YTi₂Al₉ in P-3m1, #164
functional: PET-OMAD-S (machine-learned potential)
volume of the conventional unit cell (12 atoms): 198.0 Å³

Y₂FeIr₄P₃ in P-4m2, #115
functional: DFT-r2SCAN
cell volume V (10 atoms): 160.5 Å³

ScHf3C4 in I4/m
functional: DFT-r2SCAN
cell volume V: 2005 Å³
number of atoms in the cell: 160
volume per atom: 12.53 Å³

InB₃N₂P₂ in Pmm2, #25
functional: PET-OMAD-S+D3(BJ) (machine-learned potential)
unit-cell volume (8 atoms): 106.8 Å³